Computed values

compound, space group, method, remark, site magnetic moment (max.) [Bohr magnetons], saturation magnetisation μ_0M_s [T], magnitude of the spin polarization at the Fermi level [%], "lowest energy among non-FM spin configurations, referenced to FM [meV per magnetic atom]"
hexagonal MnAl₂Si, P6₃/mmc, DFT-r2SCAN, -, 0.80, 0.00, 0.00, -12
rhombohedral Cu₂HfRuS₅, R3m, r2SCAN+rVV10, the magnetic order is undecided, 0.12, 0.01, 9, 1